Task: estimate the DFT (r2SCAN) result for Ir4Ni8O32PdPt3 (space group #47).
Answer: conventional cell volume (Z = 1) 487.2 Å³ and volume per atom 10.15 Å³

Task: estimate the r2SCAN+rVV10 result for AlNY3 (space group #221).
Answer: unit cell volume (Z = 1) 107.6 Å³

Task: estimate the DFT (r2SCAN) result for C2Hf2NNb (space group #71).
Answer: cell volume (Z = 2) 141.5 Å³ and volume per atom 11.79 Å³

Q: What does r2SCAN+U give for CaAgCoF6 (space group Pca21)?
A: The unit cell volume (Z = 8) is 932.4 Å³.

Q: What does DFT (LDA) give for rock-salt germanium carbide (space group #225)?
A: The volume of the conventional unit cell is 78.87 Å³ and the number of formula units Z is 4.

Task: estimate the PET-OMat-S (machine-learned potential) result for As2BiLa4Te (space group #65).
Answer: cell volume V 522.6 Å³ and number of atoms in the cell 16

Task: estimate the MS1 result for ReSi (rhenium monosilicide) (space group #198).
Answer: unit cell volume (8 atoms) 107.5 Å³

Task: estimate the r2SCAN+U result for Li4CoPtO6 (space group C2).
Answer: unit-cell volume (24 atoms) 206.2 Å³ and volume per atom 8.590 Å³

Task: estimate the DFT (r2SCAN) result for L12 Fe3Pt.
Answer: cell volume 52.44 Å³ and number of formula units Z 1

Q: What does r2SCAN+rVV10 give for BiCa7F16LiS4Y2 (space group #65)?
A: The conventional cell volume (124 atoms) is 1843 Å³ and the volume per atom is 14.86 Å³.

Task: estimate the DFT (PBEsol) result for HfZr2GeO8 (space group P2/m).
Answer: unit cell volume 126.2 Å³ and number of formula units Z 1

Q: What does r2SCAN-L give for CuHfNi2 (space group #139)?
A: The unit cell volume (8 atoms) is 105.7 Å³.

Q: What does r2SCAN+rVV10 give for C15H11F3N2O2Pd (space group #9)?
A: The cell volume V (Z = 4) is 1414 Å³.

Q: What does DFT (r2SCAN) give for Hf9SeW4 (space group #194)?
A: The unit cell volume (28 atoms) is 569.0 Å³.

Task: estimate the SevenNet-0 (machine-learned potential) result for Cs2F6GaNa (space group #225).
Answer: unit cell volume (40 atoms) 689.6 Å³

Task: estimate the DFT (PBEsol) result for HfO6SrTi2 (space group #44).
Answer: volume of the conventional unit cell 231.4 Å³, number of atoms in the cell 20 and volume per atom 11.57 Å³

Q: What does DFT (PBEsol) give for Ga3AlAs3Sb (space group Pmm2)?
A: The unit cell volume is 192.7 Å³, the number of formula units Z is 1 and the volume per atom is 24.08 Å³.

Q: What does DFT (PBE) give for AgCuAl2 (space group Imm2)?
A: The unit cell volume (8 atoms) is 122.6 Å³.

Q: What does PET-MAD-S 1.6 (machine-learned potential) give for BeF4K2 (space group #121)?
A: The cell volume (Z = 2) is 239.4 Å³ and the volume per atom is 17.10 Å³.

Q: What does DFT (r2SCAN) give for SrPtF6 (space group R-3)?
A: The conventional cell volume (hexagonal axes, 24 atoms) is 377.0 Å³.

Q: What does MACE-MPA-0 (machine-learned potential) give for CdMgO3Zn (space group #8)?
A: The unit cell volume (Z = 2) is 164.3 Å³.

Q: What does DFT (r2SCAN) give for PaRu2Tl (space group #225)?
A: The unit cell volume is 298.7 Å³, the number of atoms in the cell is 16 and the volume per atom is 18.67 Å³.

Task: estimate the DFT (r2SCAN) result for Ca8Mg8(NO4)(AsO4)7F8 (space group C2).
Answer: volume of the unit cell 1527 Å³ and number of atoms in the cell 128

Task: estimate the DFT (r2SCAN) result for Hf2NTi (space group #194).
Answer: unit cell volume (8 atoms) 129.4 Å³ and volume per atom 16.17 Å³